DFT results

Formula, Symmetry, System, Functional, Result
ILuTe, "P3m1, no. 156", -, r2SCAN shifted to the HSE06 gap with spin–orbit coupling, n⊥c (λ = 589 nm) 2.78; refractive index along the c axis at 589 nm 2.50
ordered Sn0.25Si0.75, "Imm2, no. 44", under uniaxial strain of +0.8% in the [001] direction, M08-HX, calculated lowest direct bandgap 2.853 eV